Computed values

Q: What does r2SCAN give for Au1 Ca4 Ni1 (C2/c)?
A: The sizes of spin moments (with spin-orbit coupling, Ni) is 0.21 μB.

Task: estimate the HSE06 + spin-orbit coupling result for electrons in BaSr2(AsO4)2 (R-3m).
Answer: Seebeck coefficient at 900 K (doping 1e+18 per cm³) -521 μV/K, Seebeck coefficient at 900 K (doping 1e+19 per cm³) -324 μV/K and Seebeck coefficient at 900 K (doping 1e+20 per cm³) -145 μV/K

Task: estimate the r2SCAN+rVV10 result for Th2CBi2 (R-3m).
Answer: net magnetic moment 0.00 μB per atom

Task: estimate the r2SCAN result for Sr4Pd2In3 (C2/m).
Answer: interband ε2 (0.5 eV) 73, interband ε2 (0.75 eV) 45, interband ε2 (1 eV) 34, interband ε2 (1.25 eV) 21, interband ε2 (1.5 eV) 21 and interband ε2 (2 eV) 11

Task: estimate the r2SCAN+U and HSE06 result for Cu3TiO4 (P21/c).
Answer: static dielectric constant 27.4

Q: What does HSE06 give for Ba1 Br6 La1 Na1 (P3) (under biaxial strain of -0.5% in the (0001) plane) (remark: doubtful: the differences between the cells may be largely numerical noise or rounding)?
A: The mean electron effective mass is 1.25 electron masses.

Task: estimate the HSE06 result for Na2 O4 U1 (P2/m).
Answer: computed least direct gap 3.22 eV

Q: What does r2SCAN give for La2 Mo1 O8 Si1 (P2₁/c)?
A: The electron density of states mass is 14 m_e, the effective density of conduction states at 300 K is 1.3e+21 per cm³, the distance to the next conduction band is 0.00 eV, the hole mass is 5.1 m_e, the hole density of states mass is 6.5 m_e and the effective density of valence states at 300 K is 4.1e+20 per cm³.

Q: What does r2SCAN give for Y9In3N2 (P-3m1)?
A: The formation energy is -0.91 eV per atom.

Task: estimate the r2SCAN + spin-orbit coupling result for electron carriers in Pd4 Sb4 Ti3 (I4̄2m) (remark: The undoped crystal's own electrons and holes change the coefficient by 10 μV/K or more up to 10¹⁸ per cm³ at 600 K and up to 10²⁰ at 900 K, and the second set's often at heavier doping and lower temperature too. Those values, of which some even have their sign reversed, hang on the gap, and on giving electrons and holes the same relaxation time).
Answer: Seebeck coefficient at 900 K (doping 1e+18 per cm³) 64 μV/K, Seebeck coefficient at 900 K (doping 1e+19 per cm³) -188 μV/K, Seebeck coefficient at 900 K (doping 1e+20 per cm³) -386 μV/K and Seebeck coefficient at 900 K (doping 1e+21 per cm³) -208 μV/K

Task: estimate the r2SCAN result for Ag4 Al9 Sr1 (I4/mcm).
Answer: mean Bader basin volume (Sr) 20.6 Å³, mean Bader basin volume (Ag) 25.6 Å³ and mean Bader basin volume (Al) 15.1 Å³

Q: What does r2SCAN give for Au2 Br1 Rb3 (I4/mmm)?
A: The bulk modulus is 12 GPa.

Task: estimate the r2SCAN result for Nb1 O4 Tl1 (P2/c).
Answer: bulk modulus 150 GPa

Q: What does r2SCAN+rVV10 give for Bi5 In7 (Cm)?
A: The plasma frequency is 4.53 eV, the rms Fermi velocity is 7.29 ×10⁵ m/s, the resistivity times mean free path is 18.9 ×10⁻¹⁶ Ω m², the lowest plasma frequency is 3.67 eV, the highest plasma frequency is 5.65 eV and the resistivity times mean free path along best axis is 12.8 ×10⁻¹⁶ Ω m².

Q: What does HSE06 give for zinc-blende BeSe (F4̄3m) (under biaxial strain of -2% in the (111) plane)?
A: The mean electron effective mass is 0.33 electron masses.

Q: What does r2SCAN give for F6 Mg1 Rb2 Zn1 (Fm3̄m)?
A: The formation energy is -3.20 eV per atom.